## potassium thallium oxide KTlO [C2/m, monoclinic], under uniaxial strain of +0.8% in the [100] direction
evGW@r²SCAN results
calculated direct gap E<sub>g</sub>,dir: 3.091 eV

## GaBiTe2 [R-3m]
DFT (r2SCAN) results
calculated direct gap E<sub>g</sub>,dir: 0.308 eV

## Ba<sub>4</sub>SbCl<sub>5</sub> [Immm, orthorhombic]
GW (G₀W₀@r²SCAN) results
calculated direct gap E<sub>g</sub>,dir: 2.695 eV

## cesium rubidium lithium sulfide CsRbLi<sub>2</sub>S<sub>2</sub> [P4mm, tetragonal]
GW (G₀W₀@HSE06) results
calculated direct gap E<sub>g</sub>,dir: 4.772 eV

## double perovskite Cs2NaScBr6 [Fm-3m]
hybrid DFT (HSE06) results
calculated direct gap E<sub>g</sub>,dir: 4.597 eV

## Ba<sub>3</sub>In<sub>2</sub>As<sub>2</sub>P<sub>2</sub> [Cm, monoclinic], +1.5% (001) biaxial strain
evGW@r²SCAN results
calculated direct gap E<sub>g</sub>,dir: 1.202 eV

## calcium nitride CaN<sub>6</sub> [P2<sub>1</sub>/m, monoclinic]
PBEsol+D3 results
calculated direct gap E<sub>g</sub>,dir: 3.450 eV

## Sc2InGaO6 [R3], +0.75% uniaxial strain along [11-20]
DFT (PBEsol) results
calculated direct gap E<sub>g</sub>,dir: 3.226 eV